formula	space group	theory	remark	Pugh's ratio B/G	speed of sound (longitudinal) [km s⁻¹]	transverse sound velocity [km s⁻¹]	Debye sound velocity vD [km s⁻¹]	T_Debye [K]	lower limit of lattice thermal conductivity [W/(m·K)]
Ca8Mg2Ag	C2/m	r2SCAN meta-GGA	metallic, and in good metals electrons carry most of the heat	2.52	4.08	2.08	2.33	211	0.42